r2SCAN meta-GGA gives ilmenite-type magnesium metastannate (R3̄) a V_zz(O) of -6.20 ×10²¹ V/m², an asymmetry parameter of the electric field gradient at O of 0.64, an absolute value of eQV_zz/h at the oxygen nucleus of 3.84 MHz and a frequency of the uppermost O NQR line of 1.08 MHz.

r2SCAN meta-GGA predicts that O1 P2 Sc6 (P2₁/c) has a V_zz(P) of -2.54 ×10²¹ V/m², an asymmetry parameter of the electric field gradient at P of 0.27, a V_zz(O) of -1.32 ×10²¹ V/m², an asymmetry parameter of the electric field gradient at O of 0.85, an absolute value of eQV_zz/h at the oxygen nucleus of 0.818 MHz and a frequency of the uppermost O NQR line of 0.222 MHz.

r2SCAN meta-GGA predicts that C1 Co1 Rh2 Sc1 (P4/mmm) has a V_zz(Sc) of -0.59 ×10²¹ V/m², an asymmetry parameter of the electric field gradient at Sc of 0.00, an absolute value of eQV_zz/h at the scandium nucleus of 3.12 MHz, a frequency of the uppermost Sc NQR line of 0.670 MHz, a V_zz(Co) of 2.38 ×10²¹ V/m² and an asymmetry parameter of the electric field gradient at Co of 0.00.

r2SCAN meta-GGA predicts that Na4 O5 Pa1 (I4/m) has a V_zz(Na) of 1.10 ×10²¹ V/m², an asymmetry parameter of the electric field gradient at Na of 0.03, an absolute value of eQV_zz/h at the sodium nucleus of 2.76 MHz and a frequency of the uppermost Na NQR line of 1.38 MHz.

r2SCAN meta-GGA gives Ir1 Mo1 Ti3 (Cmcm) a V_zz(Mo) of -1.39 ×10²¹ V/m², an asymmetry parameter of the electric field gradient at Mo of 0.26, an absolute value of eQV_zz/h at the molybdenum nucleus of 0.740 MHz and a frequency of the uppermost Mo NQR line of 0.219 MHz.

r2SCAN meta-GGA gives Au1 Cu4 La2 Sn3 (P4̄m2) a V_zz(La) of 2.74 ×10²¹ V/m², an asymmetry parameter of the electric field gradient at La of 0.62, an absolute value of eQV_zz/h at the lanthanum nucleus of 13.7 MHz and a frequency of the uppermost La NQR line of 2.81 MHz.

r2SCAN meta-GGA gives SrCaRh2Si2 (P4mm) a V_zz(Sr) of -4.35 ×10²¹ V/m², an asymmetry parameter of the electric field gradient at Sr of 0.00, an absolute value of eQV_zz/h at the strontium nucleus of 32.1 MHz, a frequency of the uppermost Sr NQR line of 5.35 MHz, a V_zz(Ca) of -1.01 ×10²¹ V/m² and an asymmetry parameter of the electric field gradient at Ca of 0.00.

r2SCAN meta-GGA gives LiAcAgGe2 (I-4m2) a V_zz(Ag) of -2.87 ×10²¹ V/m², an asymmetry parameter of the electric field gradient at Ag of 0.00, a V_zz(Ge) of 7.22 ×10²¹ V/m², an asymmetry parameter of the electric field gradient at Ge of 0.96, an absolute value of eQV_zz/h at the germanium nucleus of 34.2 MHz and a frequency of the uppermost Ge NQR line of 5.26 MHz.